DFT-r2SCAN run on monoclinic Nb2Mn4Ga3C3 in C2/c finished: partial DOS of Nb 4d states at EF per eV and Nb atom = 0.57, partial DOS of Mn 3d states at EF per eV and Mn atom = 0.53, partial DOS of Ga 4s states at EF per eV and Ga atom = 0.022, partial DOS of Ga 4p states at EF per eV and Ga atom = 0.12, partial DOS of C 2p states at EF per eV and C atom = 0.094
DFT-r2SCAN run on orthorhombic Zr2TiPd3 in Cmmm finished: partial DOS of Zr 4d states at EF per eV and Zr atom = 0.96, partial DOS of Ti 3d states at EF per eV and Ti atom = 0.98, partial DOS of Pd 4d states at EF per eV and Pd atom = 0.21
r²SCAN+rVV10 run on LaSc5Sb6 in C2/m finished: partial DOS of La 5d states at EF per eV and La atom = 0.20, partial DOS of La 4f states at EF per eV and La atom = 0.033, partial DOS of Sc 3d states at EF per eV and Sc atom = 0.18, partial DOS of Sb 5s states at EF per eV and Sb atom = 0.001, partial DOS of Sb 5p states at EF per eV and Sb atom = 0.086
DFT-r2SCAN run on cubic TiNiZnIn in F-43m finished: partial DOS of Ti 3d states at EF per eV and Ti atom = 1.04, partial DOS of Ni 3d states at EF per eV and Ni atom = 0.47, partial DOS of Zn 3d states at EF per eV and Zn atom = 0.008, partial DOS of In 5s states at EF per eV and In atom = 0.015, partial DOS of In 5p states at EF per eV and In atom = 0.17
DFT-r2SCAN run on tetragonal Mg2AgSn in P4/mmm finished: partial DOS of Ag 4d states at EF per eV and Ag atom = 0.028, partial DOS of Sn 5s states at EF per eV and Sn atom = 0.089, partial DOS of Sn 5p states at EF per eV and Sn atom = 0.45
DFT-r2SCAN run on Ti2SbN in P63/mmc finished: partial DOS of Ti 3d states at EF per eV and Ti atom = 0.70, partial DOS of Sb 5s states at EF per eV and Sb atom = 0.015, partial DOS of Sb 5p states at EF per eV and Sb atom = 0.31, partial DOS of N 2p states at EF per eV and N atom = 0.071
DFT-r2SCAN run on rhombohedral Pu2Rh3Ga in R-3m finished: partial DOS of Pu 6d states at EF per eV and Pu atom = 0.28, partial DOS of Pu 5f states at EF per eV and Pu atom = 1.32, partial DOS of Rh 4d states at EF per eV and Rh atom = 0.28, partial DOS of Ga 4s states at EF per eV and Ga atom = 0.015, partial DOS of Ga 4p states at EF per eV and Ga atom = 0.16
DFT-r2SCAN run on tetragonal V3MnFe2 in P4/mmm finished: partial DOS of V 3d states at EF per eV and V atom = 0.46, partial DOS of Mn 3d states at EF per eV and Mn atom = 0.26, partial DOS of Fe 3d states at EF per eV and Fe atom = 0.27
DFT-r2SCAN run on tetragonal Zr2Ru5AlSi2 in P4/mbm finished: partial DOS of Zr 4d states at EF per eV and Zr atom = 0.30, partial DOS of Ru 4d states at EF per eV and Ru atom = 0.36, partial DOS of Al 3p states at EF per eV and Al atom = 0.096, partial DOS of Si 3p states at EF per eV and Si atom = 0.095
DFT-r2SCAN run on orthorhombic La2Cu3In5 in Ibam finished: partial DOS of La 5d states at EF per eV and La atom = 0.84, partial DOS of La 4f states at EF per eV and La atom = 0.082, partial DOS of Cu 3d states at EF per eV and Cu atom = 0.10, partial DOS of In 5s states at EF per eV and In atom = 0.038, partial DOS of In 5p states at EF per eV and In atom = 0.32
r²SCAN+rVV10 run on rhombohedral AgMgIn4Se8 in R3m finished: partial DOS of Ag 4d states at EF per eV and Ag atom = 1.15, partial DOS of In 5s states at EF per eV and In atom = 0.011, partial DOS of In 5p states at EF per eV and In atom = 0.029, partial DOS of Se 4p states at EF per eV and Se atom = 1.05
DFT-r2SCAN run on orthorhombic Er3Ru4Si12 in Cmce finished: partial DOS of Er 5d states at EF per eV and Er atom = 0.28, partial DOS of Ru 4d states at EF per eV and Ru atom = 0.27, partial DOS of Si 3p states at EF per eV and Si atom = 0.10
DFT-r2SCAN run on hexagonal Ta4GaC2P in P-6m2 finished: partial DOS of Ta 5d states at EF per eV and Ta atom = 0.47, partial DOS of Ga 4s states at EF per eV and Ga atom = 0.025, partial DOS of Ga 4p states at EF per eV and Ga atom = 0.17, partial DOS of C 2p states at EF per eV and C atom = 0.082, partial DOS of P 3p states at EF per eV and P atom = 0.087
DFT-r2SCAN run on hexagonal Hf7Pt3 in P63mc finished: partial DOS of Hf 5d states at EF per eV and Hf atom = 0.99, partial DOS of Pt 5d states at EF per eV and Pt atom = 0.17
DFT-r2SCAN run on NbRuPdPt in Pmmm finished: partial DOS of Nb 4d states at EF per eV and Nb atom = 0.32, partial DOS of Ru 4d states at EF per eV and Ru atom = 1.19, partial DOS of Pd 4d states at EF per eV and Pd atom = 0.60, partial DOS of Pt 5d states at EF per eV and Pt atom = 0.64
DFT-r2SCAN run on hexagonal La5Ge3P in P63/mcm finished: partial DOS of La 5d states at EF per eV and La atom = 0.075, partial DOS of La 4f states at EF per eV and La atom = 0.006, partial DOS of Ge 4s states at EF per eV and Ge atom = 0.002, partial DOS of Ge 4p states at EF per eV and Ge atom = 0.019, partial DOS of P 3p states at EF per eV and P atom = 0.007
DFT-r2SCAN run on monoclinic Hf5ZrN3 in C2/m finished: partial DOS of Hf 5d states at EF per eV and Hf atom = 0.50, partial DOS of Zr 4d states at EF per eV and Zr atom = 0.56, partial DOS of N 2p states at EF per eV and N atom = 0.097
DFT-r2SCAN run on tetragonal YPd6Cu in P4/mmm finished: partial DOS of Y 4d states at EF per eV and Y atom = 0.30, partial DOS of Pd 4d states at EF per eV and Pd atom = 0.94, partial DOS of Cu 3d states at EF per eV and Cu atom = 0.25
DFT-r2SCAN run on tetragonal LaNi4Sn2 in I4/mcm finished: partial DOS of La 5d states at EF per eV and La atom = 0.60, partial DOS of La 4f states at EF per eV and La atom = 0.051, partial DOS of Ni 3d states at EF per eV and Ni atom = 0.55, partial DOS of Sn 5s states at EF per eV and Sn atom = 0.034, partial DOS of Sn 5p states at EF per eV and Sn atom = 0.34
DFT-r2SCAN run on tetragonal Ti8Zn in I4/mmm finished: partial DOS of Ti 3d states at EF per eV and Ti atom = 0.73, partial DOS of Zn 3d states at EF per eV and Zn atom = 0.010
DFT-r2SCAN run on rhombohedral In8GaSn6 in R-3 finished: partial DOS of In 5s states at EF per eV and In atom = 0.14, partial DOS of In 5p states at EF per eV and In atom = 0.25, partial DOS of Ga 4s states at EF per eV and Ga atom = 0.15, partial DOS of Ga 4p states at EF per eV and Ga atom = 0.18, partial DOS of Sn 5s states at EF per eV and Sn atom = 0.066, partial DOS of Sn 5p states at EF per eV and Sn atom = 0.33
DFT-r2SCAN run on cubic CuTi4Se8 in F-43m finished: partial DOS of Cu 3d states at EF per eV and Cu atom = 0.076, partial DOS of Ti 3d states at EF per eV and Ti atom = 1.35, partial DOS of Se 4p states at EF per eV and Se atom = 0.11
DFT-r2SCAN run on monoclinic Mg2CuGe in P21/m finished: partial DOS of Cu 3d states at EF per eV and Cu atom = 0.085, partial DOS of Ge 4s states at EF per eV and Ge atom = 0.023, partial DOS of Ge 4p states at EF per eV and Ge atom = 0.56
DFT-r2SCAN run on tetragonal ordered Mg1.5Zn0.5Au in P4/mmm finished: partial DOS of Au 5d states at EF per eV and Au atom = 0.044, partial DOS of Zn 3d states at EF per eV and Zn atom = 0.004
DFT-r2SCAN run on tetragonal Co3Pd in I4/mmm finished: partial DOS of Co 3d states at EF per eV and Co atom = 0.62, partial DOS of Pd 4d states at EF per eV and Pd atom = 0.22
DFT-r2SCAN run on hexagonal scandium in P63/mmc finished: partial DOS of Sc 3d states at EF per eV and Sc atom = 0.92
DFT-r2SCAN run on tetragonal Hf4Ru3Rh in I4/mmm finished: partial DOS of Hf 5d states at EF per eV and Hf atom = 0.39, partial DOS of Ru 4d states at EF per eV and Ru atom = 0.37, partial DOS of Rh 4d states at EF per eV and Rh atom = 0.79
DFT-r2SCAN run on orthorhombic AgAlSbS4 in Imma finished: partial DOS of Ag 4d states at EF per eV and Ag atom = 0.077, partial DOS of Al 3p states at EF per eV and Al atom = 0.006, partial DOS of Sb 5s states at EF per eV and Sb atom = 0.48, partial DOS of Sb 5p states at EF per eV and Sb atom = 0.032, partial DOS of S 3p states at EF per eV and S atom = 0.37
DFT-r2SCAN run on tetragonal La2NiGa12 in P4/nbm finished: partial DOS of La 5d states at EF per eV and La atom = 0.30, partial DOS of La 4f states at EF per eV and La atom = 0.12, partial DOS of Ni 3d states at EF per eV and Ni atom = 0.31, partial DOS of Ga 4s states at EF per eV and Ga atom = 0.050, partial DOS of Ga 4p states at EF per eV and Ga atom = 0.15
DFT-r2SCAN run on tetragonal TiFeCo2Ir2Ga2 in P-4m2 finished: partial DOS of Ti 3d states at EF per eV and Ti atom = 0.27, partial DOS of Fe 3d states at EF per eV and Fe atom = 0.054, partial DOS of Co 3d states at EF per eV and Co atom = 0.12, partial DOS of Ir 5d states at EF per eV and Ir atom = 0.18, partial DOS of Ga 4s states at EF per eV and Ga atom = 0.018, partial DOS of Ga 4p states at EF per eV and Ga atom = 0.17
DFT-r2SCAN run on tetragonal Mo4Ga20Te in I4/m finished: partial DOS of Mo 4d states at EF per eV and Mo atom = 0.56, partial DOS of Ga 4s states at EF per eV and Ga atom = 0.033, partial DOS of Ga 4p states at EF per eV and Ga atom = 0.20, partial DOS of Te 5s states at EF per eV and Te atom = 0.013, partial DOS of Te 5p states at EF per eV and Te atom = 0.24
r²SCAN+rVV10 run on EuCuBi in P63/mmc finished: partial DOS of Eu 5d states at EF per eV and Eu atom = 0.20, partial DOS of Eu 4f states at EF per eV and Eu atom = 0.17, partial DOS of Cu 3d states at EF per eV and Cu atom = 0.021, partial DOS of Bi 6s states at EF per eV and Bi atom = 0.004, partial DOS of Bi 6p states at EF per eV and Bi atom = 0.061